{"formula": "In6AlAs2P5", "sg": "Cm", "xc": "PBEsol", "unit-cell volume (Z = 2) [Å³]": 707.3, "volume per atom [Å³]": 25.26}
{"formula": "NiIrCu6", "sg": "P4/mmm", "xc": "PBEsol", "unit cell volume [Å³]": 93.04, "number of atoms in the cell": 8}
{"formula": "CsRbV2N4", "sg": "F-43m", "xc": "MS-PBEl", "unit cell volume [Å³]": 585.8, "number of formula units Z": 4, "volume per atom [Å³]": 18.31}
{"formula": "LiCaSb", "sg": "P4/nmm", "xc": "r²SCAN", "cell volume [Å³]": 150.9, "number of atoms in the cell": 6}
{"formula": "UGeSe", "sg": "I4/mmm", "xc": "HSE06", "volume of the unit cell [Å³]": 266.2, "number of formula units Z": 4, "volume per atom [Å³]": 22.19}
{"formula": "GeI2", "sg": "R-3m", "xc": "LDA", "unit-cell volume (hexagonal axes) [Å³]": 304.7, "number of atoms in the cell": 9, "volume per atom [Å³]": 33.86}
{"formula": "ordered Ba0.25Sr0.25Ca0.5TiO3", "sg": "I4/mmm", "xc": "r²SCAN", "unit cell volume (40 atoms) [Å³]": 475.4, "volume per atom [Å³]": 11.89}
{"formula": "Cu2NiWS6", "sg": "P21", "xc": "r2SCAN+rVV10", "unit cell volume (20 atoms) [Å³]": 400.0}
{"formula": "Ho2CF2", "sg": "P-3m1", "xc": "HSE06+D3", "cell volume V (5 atoms) [Å³]": 69.85}
{"formula": "CsKSeF6", "sg": "P312", "xc": "SevenNet-l3i5 (machine-learned potential)", "unit cell volume (9 atoms) [Å³]": 207.5}
{"formula": "HfTiNbPd", "sg": "P4mm", "xc": "PBEsol", "conventional cell volume (Z = 1) [Å³]": 68.70}
{"formula": "Nb5Cu", "sg": "P4/mmm", "xc": "PET-OMat-S (machine-learned potential)", "unit cell volume (Z = 1) [Å³]": 104.0, "volume per atom [Å³]": 17.33}